When ZnK2Si2O6 in C2221 (evaluated at temperature T = 600 K) is calculated with r2SCAN meta-GGA, the median mean free path (MFP) of heat-conducting phonons is 1.4 nm, the median vg (heat carriers) is 2.2 km/s and the median heat-carrier lifetime is 0.89 ps.

We ran r2SCAN with spin–orbit coupling on n-type conduction in YTlS2 in R-3m and found that its peak thermoelectric power factor per relaxation time at 300 K is 15 ×10¹⁰ W/(m K² s), its peak thermoelectric power factor per relaxation time at 600 K is 41 ×10¹⁰ W/(m K² s) and its peak thermoelectric power factor per relaxation time at 900 K is 72 ×10¹⁰ W/(m K² s).

We ran r2SCAN with spin–orbit coupling on Cu4Na2S3 in C2/m (remark: The undoped crystal's own electrons and holes change the coefficient by 10 μV/K or more up to 10¹⁹ per cm³ at 300 K, up to 10²⁰ at 600 K and up to 10²⁰ at 900 K, and the second set's often at heavier doping and lower temperature too. Those values hang on the gap, and on giving electrons and holes the same relaxation time. r2SCAN usually makes a gap too narrow. HSE06 gives these bands a gap of 0.78 eV) and found that its S (undoped, highest-σ direction, 300 K) is 262 μV K⁻¹, its S (undoped, highest-σ direction, 600 K) is 247 μV K⁻¹, its S (undoped, highest-σ direction, 900 K) is 224 μV K⁻¹, its Seebeck coeff. (intrinsic, 2nd most conductive direction, 300 K) is -267 μV K⁻¹, its Seebeck coeff. (intrinsic, 2nd most conductive direction, 600 K) is -226 μV K⁻¹ and its Seebeck coeff. (intrinsic, 2nd most conductive direction, 900 K) is -216 μV K⁻¹.

We ran r2SCAN+rVV10 with HSE06 band edges on Sr on K's site in K2Te in Fm-3m (in the growth that favours it most) and found that its defect formation energy at mid-gap is -0.61 eV.

We ran HSE06 hybrid DFT on GaLuY2O in P4/mmm (at 15 gigapascals) and found that its computed VBM–CBM gap is 0.00 eV.

We ran r2SCAN meta-GGA on AuPtMg2Sr in I4mm and found that its real part of the dielectric function at 633 nm is -8.5 and its ε″(633 nm) is 14.

We ran HSE06 hybrid DFT on SnRhMnTi in F-43m and found that its computed VBM–CBM gap is 0.00 eV.

We ran r2SCAN+rVV10 on KBiTe2 in R-3m and found that its rms vibrational amplitude of potassium along a single axis at T = 0 K is 0.066 angstrom, its rms vibrational amplitude of bismuth along a single axis at T = 0 K is 0.039 angstrom and its rms vibrational amplitude of tellurium along a single axis at T = 0 K is 0.042 angstrom.

When Pd2Co in Immm is calculated with r2SCAN meta-GGA, the Δa/a (%) per 1% ΔV/V is 0.32, the percentage b-axis strain at 1% volumetric strain is 0.30 and the percent change in lattice parameter c per 1% change in volume is 0.37.

We ran r2SCAN meta-GGA on Pd3CuF9 in Cc and found that its hole mass along the b-axis is 17 m_0 and its hole mass 8° off the a-axis is 24 m_0.

When L10 NiPt in P4/mmm (+1.5% shear strain between [001] and [100]) is calculated with MEAM (force field), the strain energy per atom is 0.998 meV per atom and the τ_shear is 1.641 GPa.

When Cu2PtIr in R-3m is calculated with r2SCAN meta-GGA, the L* is 85, the CIELAB red-green coordinate a* is 1, the CIELAB b* is 4 and the C*ab is 4.

We ran r2SCAN+rVV10 on Si31.4Ca8.3O38.6N21.7 glass (remark: a learned potential made the glass; this method failed its lab check; its conductivities tend to be low) and found that its κAF at 100 K is 0.441 W/m-K, its κAF at 150 K is 0.641 W/m-K, its κAF at 200 K is 0.784 W/m-K, its κAF at 250 K is 0.887 W/m-K, its κAF at 400 K is 1.07 W/m-K and its κAF at 500 K is 1.13 W/m-K.

When ThAg2P2 in P-3m1 is calculated with r2SCAN meta-GGA, the rms vibrational amplitude of thorium along a single axis at T = 0 K is 0.029 angstrom, the rms vibrational amplitude of silver along a single axis at T = 0 K is 0.045 angstrom and the rms vibrational amplitude of phosphorus along a single axis at T = 0 K is 0.048 angstrom.

We ran HSE06 hybrid DFT on Cu3Li5O6 in P1 and found that its maximum absolute site-projected moment within Cu spheres is 0.71 Bohr magnetons and its maximum absolute site-projected moment within O spheres is 0.14 Bohr magnetons.

When Pb2HfCaO6 in F-43m is calculated with r2SCAN meta-GGA, the strong-absorption edge at α = 10 × 10⁴ cm⁻¹ is 4.046 eV, the power reflection coefficient at 589 nm is 16.49 %, the index of refraction n for 589 nm light is 2.368, the k (589 nm) is 0.000, the index of refraction n for 193 nm light is 2.056 and the k (193 nm) is 1.198.

When Pu4Al4O11 in Pm is calculated with HSE06 hybrid DFT, the computed VBM–CBM gap is 1.21 eV.

When Dy2CoGe2 in C2/m is calculated with r2SCAN meta-GGA, the compression modulus is 97 GPa.

When V2FeCuO7 in C2 is calculated with r2SCAN+U, the main component Vzz of the EFG tensor at V is 4.91 ×10²¹ V/m², the V quadrupolar asymmetry parameter ηQ is 0.86, the magnitude of the V quadrupole coupling constant is 6.18 MHz and the frequency of the uppermost V NQR line is 1.22 MHz.

When Bi3AlBa3 in Cmce is calculated with r2SCAN+rVV10, the effective electron mass in the c direction is 0.42 m_0, the electron effective mass along [100] is 0.63 m_0 and the effective electron mass in the b direction is 0.64 m_0.

We ran r2SCAN meta-GGA on a pair made of a B-for-C substitution and a Be-for-Si substitution in 4H-SiC (remark: B_C–Be_Si can rearrange into a lower defect) and found that its minimum energy found with respect to the nearest pair for charge -3 and defect–defect distance 3.61 Å is -0.92 eV.

When Y2BiSb in R-3m is calculated with PBEsol with spin–orbit coupling, the Drude plasma frequency is 2.7 eV, the rms Fermi velocity √⟨v_F²⟩ is 0.69 ×10⁶ m/s, the ħω_ln is 14 meV, the coupling-weighted RMS phonon energy is 16 meV, the λ⟨(ħω)²⟩ is 33 meV² and the phonon energy at 50% of the integrated e-ph coupling strength λ is 19 meV.

We ran r2SCAN meta-GGA on VMo3Rh6 in P21/m and found that its V 3d projected DOS at the Fermi level (states/eV per V atom) is 0.87, its Mo 4d projected DOS at the Fermi level (states/eV per Mo atom) is 0.69 and its Rh 4d projected DOS at the Fermi level (states/eV per Rh atom) is 0.53.

We ran HSE06 with spin–orbit coupling on Ga2AuAgTe4 in I-4 and found that its intrinsic a-axis thermopower at 300 K is -730 μV K⁻¹, its intrinsic a-axis thermopower at 600 K is -350 μV K⁻¹, its intrinsic a-axis thermopower at 900 K is -228 μV K⁻¹, its Sc (undoped, 300 K) is -500 μV K⁻¹, its Sc (undoped, 600 K) is -326 μV K⁻¹ and its Sc (undoped, 900 K) is -225 μV K⁻¹.